Computed values

r2SCAN+rVV10 gives CeBiCl6 in C2/m an electron mass within layers of 2.7 m_e, an electron density of states mass of 6.4 m_e, an effective density of conduction states at 300 K of 4e+20 per cm³, a distance to the next conduction band of its spin of 0.04 eV, a distance to the conduction bottom of the other spin of 0.81 eV and a hole density of states mass of 26 m_e.